First-principles data

Within r2SCAN, IrSc3O [R-3c] is found to have a cell volume V (hexagonal axes, Z = 6) of 482.7 Å³. AlPbLiAs2 [Pmmm] was studied in LDA, where its unit cell volume equals 121.4 Å³ and its number of formula units Z equals 1. CrMn7Co8S16 [P2] was studied in r2SCAN, where its cell volume V equals 619.8 Å³ and its number of atoms in the cell equals 32. Within PBE, PbHfBa2O6 [P4/mmm] is found to have a unit cell volume of 157.2 Å³, a number of atoms in the cell of 10 and a volume per atom of 15.72 Å³. Within PET-MAD-S 1.6 (machine-learned potential), rhombohedral Sb [R-3m] is found to have a unit cell volume (hexagonal axes) of 190.1 Å³, a number of atoms in the cell of 6 and a volume per atom of 31.68 Å³. Zn3Mg5O8 [Pm] was studied in rigid-ion Morse (force field), where its unit cell volume equals 191.0 Å³ and its number of atoms in the cell equals 16. CrFe3Sr4O8 [P4/mmm] was studied in r2SCAN, where its cell volume (16 atoms) equals 218.7 Å³. PdCo [P-6m2] was studied in MEAM (force field), where its unit-cell volume (2 atoms) equals 26.32 Å³ and its volume per atom equals 13.16 Å³. Within r2SCAN, Ga4CdSb4Se [Imm2] is found to have a unit cell volume (20 atoms) of 576.6 Å³. Within r²SCAN+rVV10, BiCs3S3 [P213] is found to have a volume of the conventional unit cell of 1068 Å³, a number of formula units Z of 4 and a volume per atom of 38.13 Å³. Heusler TiCo2Sn [Fm-3m] was studied in PET-OMat-S (machine-learned potential), where its unit cell volume equals 225.3 Å³, its number of atoms in the cell equals 16 and its volume per atom equals 14.08 Å³. NiY2Ge6 [Amm2] was studied in SevenNet-l3i5 (machine-learned potential), where its volume of the unit cell equals 351.5 Å³ and its number of atoms in the cell equals 18. Within r2SCAN, LiAsTeSe [Cm] is found to have a unit cell volume of 198.2 Å³, a number of atoms in the cell of 8 and a volume per atom of 24.78 Å³. Al4GaIn3 [Pm] was studied in PET-OMat-S (machine-learned potential), where its volume of the unit cell equals 169.5 Å³, its number of formula units Z equals 1 and its volume per atom equals 21.18 Å³. C9H15NO8 [P21] was studied in r²SCAN+rVV10, where its volume of the conventional unit cell equals 543.2 Å³ and its number of atoms in the cell equals 66. Within PET-OMat-S (machine-learned potential), EuLaZnIn [Imm2] is found to have a volume of the conventional unit cell (8 atoms) of 233.5 Å³. Cd2SiO4 (cadmium orthosilicate) [I4/mmm] was studied in HSE06, where its conventional cell volume (14 atoms) equals 145.7 Å³ and its volume per atom equals 10.41 Å³. TiTa3Hg [P4/nmm] was studied in r2SCAN, where its unit cell volume equals 183.1 Å³, its number of formula units Z equals 2 and its volume per atom equals 18.31 Å³. Within rev-vdW-DF2, AlB2N3 [Cmcm] is found to have a conventional cell volume (Z = 4) of 251.3 Å³. Within PBEsol, AuSbMo2O8 [P2] is found to have a cell volume V (Z = 1) of 155.8 Å³. Within PBEsol, InScCO [R-3m] is found to have a unit cell volume (hexagonal axes) of 328.8 Å³ and a number of atoms in the cell of 24. Cd4PdY [F-43m] was studied in r2SCAN (remark: doubtful: two programs disagree under PBEsol), where its unit cell volume equals 508.1 Å³ and its number of atoms in the cell equals 24. Within LDA, HfNi6Sn [P4/mmm] is found to have a cell volume V (Z = 1) of 96.50 Å³ and a volume per atom of 12.06 Å³. Within r2SCAN, Mn3FeNi6 [P4/mmm] is found to have a volume of the unit cell of 117.8 Å³ and a number of formula units Z of 1.